{"compound": "manganese titanate-II", "method": "DFT (r2SCAN)", "remark": "not the ground state", "total spin moment [μB per formula unit]": 5.0}
{"compound": "Li4NiGa2", "space_group": "R-3m", "method": "DFT (r2SCAN)", "net moment [μB/formula unit]": 0.00}
{"compound": "SmAl3Ge", "space_group": "I4mm, tetragonal", "method": "DFT (r2SCAN)", "remark": "4f moments left out", "total spin moment [μB per formula unit]": 0.00}
{"compound": "RbVBr3", "space_group": "P6_3/mmc, hexagonal", "method": "r²SCAN+U+rVV10", "total spin moment per formula unit [μB]": 0.00}
{"compound": "ZnNpF6", "space_group": "Fm-3m, cubic", "method": "DFT (r2SCAN)", "magnetic moment [μB/formula unit]": 3.00}
{"compound": "VFe2C", "space_group": "Pna2_1, orthorhombic", "method": "DFT (r2SCAN)", "remark": "doubtful; another spin order may be lower", "magnetic moment [μB/formula unit]": 3.45}
{"compound": "PbReF6", "space_group": "R-3m, rhombohedral", "method": "DFT (PBEsol)", "remark": "another spin order may be lower", "total magnetic moment per formula unit [μB]": 3.00}
{"compound": "KBa2IO6", "space_group": "Fm-3m, cubic", "method": "DFT (r2SCAN)", "total spin moment per formula unit [μB]": 0.00}
{"compound": "RuSbTe4", "space_group": "P2/m, monoclinic", "method": "r²SCAN+rVV10", "net magnetic moment [μB per formula unit]": 0.00}
{"compound": "PdAgAu2", "space_group": "P4/mmm, tetragonal", "method": "DFT (r2SCAN)", "total spin moment per formula unit [μB]": 0.00}
{"compound": "Fe2Pd3Au", "space_group": "P4/mmm, tetragonal", "method": "DFT-LDA", "magnetic moment per formula unit [μB]": 6.49}
{"compound": "CeCo2P2", "space_group": "I4/mmm", "method": "DFT (r2SCAN)", "remark": "doubtful; other calculations of this phase find no net moment", "total magnetic moment per formula unit [μB]": 1.47}
{"compound": "MgFeAl2Cr2O8", "space_group": "Imm2", "method": "DFT (r2SCAN)", "total spin moment [μB per formula unit]": 0.00}
{"compound": "Fe9Al3O2", "space_group": "P-3m1, trigonal", "method": "DFT (PBEsol)", "remark": "another spin order may be lower", "net moment per formula unit [μB]": 15.49}
{"compound": "TcIr7", "space_group": "Fm-3m", "method": "DFT (r2SCAN)", "total magnetic moment per formula unit [μB]": 0.00}
{"compound": "GdAu3In3", "space_group": "Pmmn, orthorhombic", "method": "PBE+U", "total magnetic moment per formula unit [μB]": 0.00}
{"compound": "La3Ag4Si4", "space_group": "Immm", "method": "DFT (r2SCAN)", "total spin moment per formula unit [μB]": 0.00}
{"compound": "CrNiP", "space_group": "Pnma", "method": "HSE12s", "remark": "not the ground state", "magnetic moment [μB per formula unit]": 3.04}
{"compound": "SmScPd", "space_group": "P-62m", "method": "DFT (r2SCAN)", "remark": "4f moments left out", "net moment per formula unit [μB]": 0.44}
{"compound": "WRuCoPd", "space_group": "Pmmm, orthorhombic", "method": "r²SCAN+rVV10", "remark": "another spin order may be lower", "total spin moment per formula unit [μB]": 1.32}
{"compound": "CaMgSi2P4", "space_group": "C2, monoclinic", "method": "r²SCAN+rVV10", "magnetic moment per formula unit [μB]": 0.00}
{"compound": "NbCu3Po4", "space_group": "P-43m", "method": "r²SCAN+rVV10", "total magnetic moment [μB per formula unit]": 0.00}
{"compound": "barium hydride iodide", "space_group": "P4/nmm, tetragonal", "method": "hybrid DFT (HSE06)", "net magnetic moment [μB/formula unit]": 0.00}
{"compound": "LiCd2InTe4", "space_group": "I-42m, tetragonal", "method": "HSE06+D3", "total magnetic moment [μB/formula unit]": 0.00}